Calculated properties

At the DFT-r2SCAN level, La12Ni5In (space group Immm) shows a resistivity times mean free path along worst axis of 32.6 ×10⁻¹⁶ Ω m².

At the DFT-r2SCAN level, hexagonal Ti5Sb3N (space group P6_3/mcm, hexagonal) shows a resistivity times mean free path along worst axis of 39.9 ×10⁻¹⁶ Ω m² and a spin polarisation of current of -4 %.

At the DFT-r2SCAN level, tetragonal Ti2MnCu (space group P4/mmm, tetragonal) shows a resistivity times mean free path along worst axis of 9.89 ×10⁻¹⁶ Ω m².

According to DFT-r2SCAN, triclinic Ni2PtSe4 (space group P-1, triclinic) has a resistivity times mean free path along worst axis of 23.8 ×10⁻¹⁶ Ω m².

According to DFT-r2SCAN, Cu2Au13 (space group P-1) has a resistivity times mean free path along worst axis of 13.3 ×10⁻¹⁶ Ω m².

According to DFT-r2SCAN, tetragonal Sc2Bi (space group I4/mmm, tetragonal) has a resistivity times mean free path along worst axis of 28.8 ×10⁻¹⁶ Ω m² and a spin polarisation of current of 24 %.

At the DFT-r2SCAN level, monoclinic Ni7Pt5 (space group C2/m, monoclinic) shows a resistivity times mean free path along worst axis of 12.2 ×10⁻¹⁶ Ω m² and a spin polarisation of current of 17 %.

According to DFT-r2SCAN, hexagonal ErCd2 (space group P6/mmm, hexagonal) has a resistivity times mean free path along worst axis of 14.4 ×10⁻¹⁶ Ω m².